Simulation summary

Ga2InAl2N5 (R3m) by SevenNet-l3i5 (machine-learned potential) -> cell volume (hexagonal axes) 296.2 Å³, number of atoms in the cell 30, volume per atom 9.874 Å³
In5PAs4 (I-4m2, #119) by SevenNet-l3i5+D3(BJ) (machine-learned potential) -> volume of the conventional unit cell 559.9 Å³, number of formula units Z 2
MgLaZn2In (I-4m2, #119) by LDA -> unit cell volume 213.3 Å³, number of formula units Z 2, volume per atom 21.33 Å³
D03 Ni3Sn by PBE -> unit cell volume (16 atoms) 212.5 Å³
MnFeCo14 (Cmmm, #65) by r²SCAN -> volume of the conventional unit cell 357.1 Å³, number of atoms in the cell 32
TaAlSi (Fdd2, #43) by r²SCAN+rVV10 -> unit cell volume (24 atoms) 366.2 Å³
Co3Pd2Ni (Imma, #74) by PBEsol (remark: doubtful: it relaxed to a cell whose proportions differ from the given one's by over 8%) -> unit cell volume 287.5 Å³, number of formula units Z 4, volume per atom 11.98 Å³
Y4N3 (R-3m) by r²SCAN+rVV10 -> cell volume V (hexagonal axes) 361.4 Å³, number of formula units Z 3, volume per atom 17.21 Å³
Pd8B3C (P422, #89) by r²SCAN -> unit-cell volume (Z = 1) 141.3 Å³, volume per atom 11.77 Å³
Li2SnGeSe2S2 (Fmm2, #42) by r²SCAN+SOC -> volume of the conventional unit cell 734.8 Å³, number of atoms in the cell 32
Sc3TiIn4 (I4/mmm) by PBEsol -> unit cell volume 332.6 Å³, number of atoms in the cell 16, volume per atom 20.79 Å³
Ag3PTe4 (Pmn21, #31) by r²SCAN+rVV10 -> cell volume 475.2 Å³, number of atoms in the cell 16, volume per atom 29.70 Å³